{"formula": "cubic NiSe2", "xc": "r2SCAN+D3", "remark": "in its own antiferromagnetic order", "magnetic moment per formula unit [μB]": 0.00}
{"formula": "Ge3Ir4La2Ni", "sg": "P-4m2, no. 115", "xc": "DFT (r2SCAN)", "magnetic moment per formula unit [μB]": 0.00}
{"formula": "CoMn2O5", "sg": "Pm, no. 6", "xc": "r2SCAN+U", "magnetic moment per formula unit [μB]": 0.00}
{"formula": "Ca2BiVO6", "sg": "Cmc21", "xc": "DFT (PBE)", "magnetic moment per formula unit [μB]": 0.00}
{"formula": "Cs2Hf2O5", "sg": "C2/m", "xc": "DFT (r2SCAN)", "magnetic moment per formula unit [μB]": 0.00}
{"formula": "GeP4SiZn2", "sg": "I-4, no. 82", "xc": "DFT (r2SCAN)", "magnetic moment per formula unit [μB]": 0.00}
{"formula": "Cu2Eu3Se4", "sg": "P-1, no. 2", "xc": "hybrid DFT (HSE06)", "remark": "the magnetic order is undecided", "magnetic moment per formula unit [μB]": 13.76}
{"formula": "Na2PdH2", "sg": "I4/mmm", "xc": "hybrid DFT (HSE06)", "magnetic moment per formula unit [μB]": 0.00}
{"formula": "NbCuSiSb", "sg": "Cmcm", "xc": "DFT (r2SCAN)", "magnetic moment per formula unit [μB]": 0.00}
{"formula": "Br2CsF", "sg": "P4mm, no. 99", "xc": "r2SCAN+rVV10", "magnetic moment per formula unit [μB]": 0.00}
{"formula": "FeCoB2", "sg": "Pmn21", "xc": "DFT (PBEsol)", "magnetic moment per formula unit [μB]": 1.12}
{"formula": "KAsF6", "sg": "Fm-3m", "xc": "DFT (r2SCAN)", "magnetic moment per formula unit [μB]": 0.00}
{"formula": "B4LuNaRh4", "sg": "F222, no. 22", "xc": "DFT (r2SCAN)", "magnetic moment per formula unit [μB]": 0.00}
{"formula": "Rb3Ce3CdS8", "sg": "R-3m", "xc": "r2SCAN+rVV10", "magnetic moment per formula unit [μB]": 1.00}
{"formula": "Ba2CuGe2Ir", "sg": "P21, no. 4", "xc": "DFT (PBE)", "magnetic moment per formula unit [μB]": 0.00}
{"formula": "SrCaAl2Nb2O10", "sg": "Pc", "xc": "DFT (r2SCAN)", "magnetic moment per formula unit [μB]": 0.00}
{"formula": "Ni3O8", "sg": "R-3, no. 148", "xc": "DFT (r2SCAN)", "magnetic moment per formula unit [μB]": 1.16}
{"formula": "C2H4O2Se2", "sg": "P21, no. 4", "xc": "r2SCAN+D4", "magnetic moment per formula unit [μB]": 0.00}
{"formula": "GaLi2O8RhTi2", "sg": "Cmc21, no. 36", "xc": "DFT (r2SCAN)", "magnetic moment per formula unit [μB]": 0.00}
{"formula": "fresnoite-type Cs2O8V3", "xc": "r2SCAN+U", "magnetic moment per formula unit [μB]": 1.00}
{"formula": "H6SrTi2", "sg": "P63/mmc, no. 194", "xc": "DFT (r2SCAN)", "magnetic moment per formula unit [μB]": 0.00}
{"formula": "N4Na2Ti3", "sg": "P-3m1, no. 164", "xc": "DFT (r2SCAN)", "magnetic moment per formula unit [μB]": 0.00}
{"formula": "Ga2S4Sr", "sg": "Cccm, no. 66", "xc": "DFT (r2SCAN)", "magnetic moment per formula unit [μB]": 0.00}
{"formula": "Ba3V4Ag3", "sg": "P21/m", "xc": "DFT (r2SCAN)", "remark": "the magnetic order is undecided", "magnetic moment per formula unit [μB]": 3.61}
{"formula": "KPo4Te3", "sg": "P4/mmm, no. 123", "xc": "r2SCAN+rVV10", "magnetic moment per formula unit [μB]": 0.00}
{"formula": "AsNSr3", "sg": "Pm-3m, no. 221", "xc": "r2SCAN+rVV10", "magnetic moment per formula unit [μB]": 0.00}
{"formula": "MnPt7", "sg": "Cmmm, no. 65", "xc": "mBEEF", "remark": "another spin order may be lower", "magnetic moment per formula unit [μB]": 4.72}
{"formula": "L10 FeNi", "sg": "P4/mmm, no. 123", "xc": "PBEsol+SOC", "magnetic moment per formula unit [μB]": 3.20}
{"formula": "InTe3", "sg": "P-3m1, no. 164", "xc": "rev-vdW-DF2", "magnetic moment per formula unit [μB]": 0.00}
{"formula": "Mo2S3", "sg": "P21/m", "xc": "optB86b-vdW", "magnetic moment per formula unit [μB]": 0.00}
{"formula": "FeGe3La", "sg": "I4mm, no. 107", "xc": "DFT (r2SCAN)", "magnetic moment per formula unit [μB]": 1.19}
{"formula": "AlBaO4", "sg": "C2221, no. 20", "xc": "DFT (r2SCAN)", "remark": "the magnetic order is undecided", "magnetic moment per formula unit [μB]": 1.00}